Calculated properties

[r2SCAN+U] Na2BeFeF6 (sodium beryllium iron fluoride) in Immm: cell volume V (20 atoms) = 215.6 Å³
[GGA-PBEsol] CaRhAg in Imma: cell volume V = 226.3 Å³, number of formula units Z = 4
[PET-OMat-S (machine-learned potential)] MgZn2S2Se in I-4m2: cell volume V (12 atoms) = 267.5 Å³
[GGA-PBE] Ba2HfZrO6 in P4/mmm: cell volume V = 150.0 Å³, number of atoms in the cell = 10
[GGA-PBEsol] In3Al2B2N7 in I4mm: cell volume V = 286.4 Å³, number of formula units Z = 2
[HSE06] K3Tl2AuO2Te in P-4m2: cell volume V = 267.5 Å³, number of atoms in the cell = 9, volume per atom = 29.72 Å³
[r2SCAN+rVV10] As4OS4 in C2/c: cell volume V (36 atoms) = 883.4 Å³
[GGA-PBEsol] half-Heusler LuNiBi in F-43m: cell volume V = 251.3 Å³, number of formula units Z = 4
[EAM (force field)] intermetallic AuCu4 in Immm: cell volume V (10 atoms) = 126.3 Å³, volume per atom = 12.63 Å³
[r²SCAN] V3AuC2 (vanadium gold carbide) in P63/mmc: cell volume V = 135.6 Å³, number of formula units Z = 2, volume per atom = 11.30 Å³
[MACE-MPA-0 (machine-learned potential)] SrCaZrTiO6 in P-42c: cell volume V (20 atoms) = 258.8 Å³
[LDA] InTaO4 (indium tantalum oxide) in Cmmm: cell volume V = 144.0 Å³, number of formula units Z = 2